Simulation summary

[vdW-DF3-opt1] PbZn2SrTeSe3 in Pm: theoretical bandgap = 1.06 eV
[PET-MAD-S 1.6 (machine-learned potential)] Al7AsSb6 in R3m: wavenumber of the lowest-lying optical phonon at the Brillouin zone centre (negative if imaginary) = 29.83 cm⁻¹, κ_l,avg (300 K) = 29.31 W/(m K), in-plane (⊥ c) lattice thermal conductivity at room temperature = 30.68 W/(m K), phonon thermal conductivity along the c-axis at room temperature = 26.56 W/(m K), mean κ_lat of the monoisotopic crystal at room temperature = 29.86 W/(m K)
[r2SCAN+rVV10] BaCu2Se2(101) on La2O2Te(101): separation work = 0.960 J/m2, d_min (film–substrate) = 2.56 Å, interface dipole = 2.29 eV
[DFT-PBEsol] Cs2Se in Fm-3m (remark: without LO-TO splitting): maximum zone-center phonon frequency (no LO-TO splitting) = 90 cm⁻¹